Calculations on 3R beta-copper(I) thiocyanate (R3m) with r2SCAN meta-GGA yield a density of 2.98 g/cm³, an energy above competing phases of 286 meV/atom and a cohesive energy of 4.68 eV/atom. In the lab, CuSCN (phase not stated) shows a density of 2.85 g/cm³ (288 to 298 K).
Calculations on Rb34Sr7S24 (P1) with HSE06 under pressure (with r2SCAN's cells and pressures) yield a least direct HSE06 gap's slope with the logarithm of the volume of -2.35 eV.
Calculations on rock-salt indium monotelluride (P = 1.5 GPa) with DFT (PBEsol) yield a bulk modulus of 56 GPa. In experiments on InTe (6-coordinate, Fm-3m) at ambient pressure, the bulk modulus is 69.7 GPa.
With HSE06 hybrid DFT, we obtain for NPThZn (P4/nmm) a computed band gap of 1.10 eV.
Calculations on BCo3P2Tc3 (P-62m) with DFT (PBE) yield a net moment of 0.00 μB/atom.
Calculations on GeO4Si (C2) ((010) in-plane biaxial strain of +1%) with GLLB-SC yield a computed band gap of 6.71 eV.
Calculations on the C center in Al16Ga20N36 with VASP (PBE+U) yield a level above the valence edge of 1.198 eV, a barrier to hole capture of 0.400 eV and a DLTS peak temperature of 574 K.
Calculations on tetragonal BaO2 (I4/mmm) (at 7.5 GPa) with HSE06@PBE yield a computed smallest direct gap of 3.856 eV.